First-principles data

compound; symmetry; case; method; remark; result
RuFeSi; Cmcm, orthorhombic; -; PBEsol+DMFT; -; coefficient of the T-linear term in the electronic heat capacity 35.04 mJ/(mol K²)
Ni2BC; P21/m, monoclinic; -; PBEsol+DMFT; -; coefficient of the T-linear term in the electronic heat capacity 4.940 mJ/(mol K²)
amorphous Hf90La10 oxide; -; -; r2SCAN+rVV10; a learned potential made the glass; "S_vib(300 K) 2.53 k_B per atom; energy of zero-point motion 65.7 meV per atom"
Cu3O4; Ibam, orthorhombic; -; r2SCAN; -; "energy above hull (E_hull) 79 meV per atom; energy of cohesion 3.88 eV atom⁻¹; DOS at E_F 0.32 per eV per atom; unrenormalised electronic heat capacity coefficient 5.32 mJ/(mol K²); mass density 5.65 g/cc"
AgIn2SbTe2; I-4m2; -; r2SCAN, harmonic, at constant volume; -; constant-volume heat capacity at 298 K (r2SCAN, harmonic approximation) 145.8 J/(mol K)
TiVWMo3; P21/m, monoclinic; -; r2SCAN; -; "energy above hull (E_hull) 32 meV per atom; energy of cohesion 5.81 eV atom⁻¹; DOS at E_F 0.66 per eV per atom; unrenormalised electronic heat capacity coefficient 9.42 mJ/(mol K²); mass density 10.34 g/cc; ΔH_f (incl. SOC) -0.101 eV atom⁻¹"
a-Hf0.39Zr0.36La0.25O0.938N0.625; -; -; r2SCAN+rVV10; a learned potential made the glass; "S_vib(300 K) 2.61 k_B per atom; energy of zero-point motion 63.0 meV per atom"
RhPtNiGa; F-43m; +0.75% biaxial strain in the (110) plane; PBEsol+DMFT; -; coefficient of the T-linear term in the electronic heat capacity 30.880 mJ/(mol K²)
ScHf2Ni4Ge4; Immm, orthorhombic; -; r2SCAN; -; "energy above hull (E_hull) 0.0 meV per atom; energy of cohesion 5.35 eV atom⁻¹; DOS at E_F 0.54 per eV per atom; unrenormalised electronic heat capacity coefficient 13.9 mJ/(mol K²); mass density 9.47 g/cc; ΔH_f (incl. SOC) -0.728 eV atom⁻¹"
NbNi3Pd2; Cmmm; -; r2SCAN; -; "energy above hull (E_hull) 111 meV per atom; energy of cohesion 4.95 eV atom⁻¹; DOS at E_F 0.60 per eV per atom; unrenormalised electronic heat capacity coefficient 8.40 mJ/(mol K²); mass density 10.22 g/cc"
LaCoC2; Amm2, orthorhombic; -; PBEsol+DMFT; -; coefficient of the T-linear term in the electronic heat capacity 4.952 mJ/(mol K²)
Cr2MnAl; P4mm, tetragonal; -; r2SCAN; -; "energy above hull (E_hull) 72 meV per atom; energy of cohesion 3.54 eV atom⁻¹; DOS at E_F 0.58 per eV per atom; unrenormalised electronic heat capacity coefficient 5.52 mJ/(mol K²); mass density 5.78 g/cc"